Calculated properties

| Crystal | Space group | Case | Method | Remark | Result |
|---|---|---|---|---|---|
| Ba3Al4O9 | P-1 | O vacancy, site 2i at 0.04 0.79 0.37 | r2SCAN with HSE06 band edges | further charges may be stable | luminescence band width at room temperature for capture of a hole by the defect with charge +1 0.90 eV |
| ordered Mg0.75Cd0.25S | P-43m | free carriers (electrons) | r2SCAN+SOC | - | Seebeck coefficient α for a doping density of 1e+18/cm³ at 900 K -465 μV/K; Seebeck coefficient α for a doping density of 1e+19/cm³ at 900 K -271 μV/K; Seebeck coefficient α for a doping density of 1e+20/cm³ at 900 K -107 μV/K |